DFT results

- YScCmSbO7 in Imma: DFT (r2SCAN) net magnetic moment 0.00 μB per formula unit
- NaFeCmWO6 in P21: r2SCAN+U net magnetic moment 0.00 μB per formula unit